[HSE06 + spin-orbit coupling] SrSn2As2 (R-3m), holes: Seebeck coefficient at 600 K (doping 1e+18 per cm³) = -94 μV/K, Seebeck coefficient at 600 K (doping 1e+19 per cm³) = -33 μV/K, Seebeck coefficient at 600 K (doping 1e+20 per cm³) = 123 μV/K